Computed values

Q: What does r2SCAN give for Au2MnSn [#123]?
A: The absorption of a small sphere in water (400 to 700 nm) is 13 μm²/μm³ and the absorption of a small sphere in water (700 to 1350 nm) is 3.3 μm²/μm³.